Simulation summary

| crystal | space group | case | method | remark | energy gain of the trapped state over the delocalized state [eV] |
|---|---|---|---|---|---|
| ordered Ga0.75Al0.25N | P-43m, #215 | electron self-trapping | r²SCAN | no self-trapped carrier was found | 0.00 |
| ordered Ba1.5Ca0.5Si | Ibam, #72 | hole trapped by its own lattice distortion | r²SCAN | no self-trapped carrier was found | 0.00 |